Calculated properties

Within r²SCAN, C₂TiV₂Zn in R-3m is found to have a volume of the unit cell (hexagonal axes, Z = 6) of 409.7 Å³.

Within r²SCAN, CoRh₂V in P4/mmm is found to have a unit cell volume of 51.72 Å³ and a number of formula units Z of 1.

ordered Mg₀.₅Zn₀.₅SiO₃ in R3 was studied in PBE, where its unit cell volume (hexagonal axes, 30 atoms) equals 277.4 Å³.

Within PBEsol, MoPd₇Pt in Imm2 is found to have a volume of the conventional unit cell of 262.1 Å³, a number of atoms in the cell of 18 and a volume per atom of 14.56 Å³.